Calculated properties

## InRh4Mg5 (No. 123)
r²SCAN results
plasma frequency: 5.57 eV
rms Fermi velocity: 6.80 ×10⁵ m/s
resistivity times mean free path: 11.3 ×10⁻¹⁶ Ω m²
lowest plasma frequency: 4.45 eV
highest plasma frequency: 6.06 eV
resistivity times mean free path along best axis: 9.48 ×10⁻¹⁶ Ω m²

## GaAuMgSc (No. 216)
r²SCAN results
plasma frequency: 5.88 eV
rms Fermi velocity: 9.27 ×10⁵ m/s
resistivity times mean free path: 13.3 ×10⁻¹⁶ Ω m²

## Ba5PdAu (C2/c)
r²SCAN results
plasma frequency: 1.34 eV
rms Fermi velocity: 2.66 ×10⁵ m/s
resistivity times mean free path: 76.9 ×10⁻¹⁶ Ω m²
lowest plasma frequency: 1.12 eV
highest plasma frequency: 1.60 eV
resistivity times mean free path along best axis: 57.4 ×10⁻¹⁶ Ω m²

## Bi2MnZr3Hf3 (No. 189)
r²SCAN results
plasma frequency: 2.03 eV
rms Fermi velocity: 2.82 ×10⁵ m/s
resistivity times mean free path: 35.5 ×10⁻¹⁶ Ω m²
lowest plasma frequency: 0.94 eV
highest plasma frequency: 3.26 eV
resistivity times mean free path along best axis: 14.1 ×10⁻¹⁶ Ω m²

## MnAg2SrS4 (No. 121)
r²SCAN results
plasma frequency: 1.56 eV
rms Fermi velocity: 2.43 ×10⁵ m/s
resistivity times mean free path: 55.8 ×10⁻¹⁶ Ω m²
lowest plasma frequency: 1.22 eV
highest plasma frequency: 1.71 eV
resistivity times mean free path along best axis: 47.6 ×10⁻¹⁶ Ω m²

## SnTi4C2Te (No. 187)
r²SCAN results
plasma frequency: 3.63 eV
rms Fermi velocity: 4.00 ×10⁵ m/s
resistivity times mean free path: 15.9 ×10⁻¹⁶ Ω m²
lowest plasma frequency: 2.07 eV
highest plasma frequency: 4.20 eV
resistivity times mean free path along best axis: 11.9 ×10⁻¹⁶ Ω m²

## YMg2Zn (F-43m)
r²SCAN results
plasma frequency: 5.02 eV
rms Fermi velocity: 7.32 ×10⁵ m/s
resistivity times mean free path: 14.6 ×10⁻¹⁶ Ω m²

## YMg2Pd4Zn (R-3m)
r²SCAN results
plasma frequency: 5.79 eV
rms Fermi velocity: 7.12 ×10⁵ m/s
resistivity times mean free path: 11.0 ×10⁻¹⁶ Ω m²
lowest plasma frequency: 5.04 eV
highest plasma frequency: 6.13 eV
resistivity times mean free path along best axis: 9.89 ×10⁻¹⁶ Ω m²

## RhLuGe (No. 62)
r²SCAN results
plasma frequency: 3.01 eV
rms Fermi velocity: 4.31 ×10⁵ m/s
resistivity times mean free path: 24.4 ×10⁻¹⁶ Ω m²
lowest plasma frequency: 2.49 eV
highest plasma frequency: 3.47 eV
resistivity times mean free path along best axis: 17.9 ×10⁻¹⁶ Ω m²

## Ni4MoTi5 (No. 123)
r²SCAN results
plasma frequency: 3.12 eV
rms Fermi velocity: 2.44 ×10⁵ m/s
resistivity times mean free path: 13.5 ×10⁻¹⁶ Ω m²
lowest plasma frequency: 2.63 eV
highest plasma frequency: 3.34 eV
resistivity times mean free path along best axis: 11.6 ×10⁻¹⁶ Ω m²

## In2MgBa6 (No. 12)
r²SCAN results
plasma frequency: 1.26 eV
rms Fermi velocity: 2.69 ×10⁵ m/s
resistivity times mean free path: 89.8 ×10⁻¹⁶ Ω m²
lowest plasma frequency: 1.06 eV
highest plasma frequency: 1.42 eV
resistivity times mean free path along best axis: 72.2 ×10⁻¹⁶ Ω m²

## Rh6CrW (No. 123)
r²SCAN results
plasma frequency: 5.57 eV
rms Fermi velocity: 4.60 ×10⁵ m/s
resistivity times mean free path: 8.03 ×10⁻¹⁶ Ω m²
lowest plasma frequency: 5.42 eV
highest plasma frequency: 5.64 eV
resistivity times mean free path along best axis: 7.99 ×10⁻¹⁶ Ω m²

## NbTiMg2N4 (No. 10)
r²SCAN results
plasma frequency: 4.09 eV
rms Fermi velocity: 5.04 ×10⁵ m/s
resistivity times mean free path: 15.6 ×10⁻¹⁶ Ω m²
lowest plasma frequency: 2.85 eV
highest plasma frequency: 4.84 eV
resistivity times mean free path along best axis: 11.6 ×10⁻¹⁶ Ω m²

## PtTmGe2 (No. 71)
r²SCAN results
plasma frequency: 3.40 eV
rms Fermi velocity: 5.64 ×10⁵ m/s
resistivity times mean free path: 26.3 ×10⁻¹⁶ Ω m²
lowest plasma frequency: 2.34 eV
highest plasma frequency: 4.26 eV
resistivity times mean free path along best axis: 18.3 ×10⁻¹⁶ Ω m²

## Ga8Ca3 (No. 71)
r²SCAN results
plasma frequency: 4.34 eV
rms Fermi velocity: 7.33 ×10⁵ m/s
resistivity times mean free path: 21.1 ×10⁻¹⁶ Ω m²
lowest plasma frequency: 1.69 eV
highest plasma frequency: 5.28 eV
resistivity times mean free path along best axis: 13.9 ×10⁻¹⁶ Ω m²

## La6P2TeSe3 (No. 12)
r2SCAN+rVV10 results
plasma frequency: 3.02 eV
rms Fermi velocity: 5.01 ×10⁵ m/s
resistivity times mean free path: 28.6 ×10⁻¹⁶ Ω m²
lowest plasma frequency: 2.62 eV
highest plasma frequency: 3.54 eV
resistivity times mean free path along best axis: 22.0 ×10⁻¹⁶ Ω m²